DFT results

Q: What does PBEsol give for ordered Mg0.4Zn0.2Cd0.4O [Imm2] (remark: doubtful)?
A: The average electronic part of the relative permittivity is 4.960 and the mean long-wavelength refractive index is 2.227.

Q: What does r²SCAN give for Mg3PtRh2 [P4/mmm]?
A: The average net Bader charge per Mg atom is 1.60 e, the average net Bader charge per Rh atom is -1.58 e and the average net Bader charge per Pt atom is -1.63 e.

Q: What does r2SCAN+rVV10 give for AsBi2Te3Y6 [C2/m]?
A: The mean Bader atomic volume of yttrium is 17.1 Å^3, the mean Bader atomic volume of bismuth is 42.6 Å^3, the mean Bader atomic volume of arsenic is 35.5 Å^3 and the mean Bader atomic volume of tellurium is 41.7 Å^3.

Q: What does r²SCAN give for Mn3AlC [Pm-3m]?
A: The theoretical density is 5.46 g/cm3, the energy relative to the most stable decomposition products is -8 meV per atom, the E_coh per atom is 4.36 eV/atom and the electronic density of states at the Fermi level N(EF) is 0.52 per eV per atom.

Task: estimate the r2SCAN+rVV10 result for C8H8BF2LiN2O4 [P21/m].
Answer: nearest-neighbour C–H distance 1.09 Å, nearest-neighbour C–N distance 1.15 Å, nearest-neighbour C–O distance 1.21 Å, nearest-neighbour B–F distance 1.38 Å and nearest-neighbour Li–N distance 2.10 Å

Q: What does r²SCAN give for CMgN2 [I-42d] (at a temperature of 300 K)?
A: The third-order force as a percentage of the second-order force for classical thermal displacements is 16.

Q: What does HSE06 give for the (10-10) surface of Mg4CdTe5 [P3m1] (ending in Mg3Cd2Te5 over Mg5Te5, from the bulk band edges)?
A: The surface ionization potential is 6.08 eV.

Q: What does HSE06 give for C13H11Cl2N2Sb [P21/m]?
A: The calculated lowest direct bandgap is 2.95 eV, the calculated band gap in the presence of spin-orbit coupling is 2.90 eV and the calculated minimum vertical band gap in the presence of SOC is 2.95 eV.

Q: What does HSE06 give for the (001) surface of CrBr2 [P42/mnm] (9.4 Å film)?
A: The calculated E_gap is 2.13 eV.

Q: What does r²SCAN give for NiAs-type BeTe?
A: The volume per atom is 19.4 Å^3/atom.

Q: What does r2SCAN+D3(BJ) give for Mg4Cu3In [P4/mmm]?
A: The E_form is -0.05 eV/atom.

Task: estimate the HSE06 result for a B vacancy (VB) in cristobalite-type AsBO4 (remark: further charges may be stable).
Answer: transition level ε(+/2+) measured from the VBM 0.28 eV, transition level ε(+/2+) measured down from the CBM 6.58 eV, transition level ε(0/+) measured from the VBM 2.61 eV, transition level ε(0/+) measured down from the CBM 4.26 eV, transition level ε(-/0) measured from the VBM 3.24 eV and transition level ε(-/0) measured down from the CBM 3.62 eV

Task: estimate the rev-vdW-DF2 result for Pb5C4Ge [I-4m2] (+1% biaxial strain in the (001) plane).
Answer: density of electronic states g(E) within roughly 0.2 eV on either side of the Fermi level 0.165 states/eV per atom

Task: estimate the r²SCAN result for AgS2Sc [P3m1].
Answer: theoretical density 4.31 g/cm3, energy relative to the most stable decomposition products -4 meV per atom and E_coh per atom 4.61 eV/atom

Task: estimate the r²SCAN result for InO4Rb2Tl [P2/m].
Answer: distance to the convex hull 5 meV per atom, E_coh per atom 3.59 eV/atom, theoretical density 7.12 g/cm3 and formation energy per atom including spin-orbit coupling -1.411 eV/atom

Task: estimate the r²SCAN result for Ga5Sr3 [Cmcm].
Answer: free-carrier plasma frequency 2.64 eV, rms band velocity at the Fermi level 4.98 ×10⁵ m/s, product of electrical resistivity ρ and carrier mean free path λ 36.2 ×10⁻¹⁶ Ω m², minimum plasma frequency 1.94 eV, largest principal plasma frequency 3.50 eV and resistivity–mean free path product along the best axis 20.3 ×10⁻¹⁶ Ω m²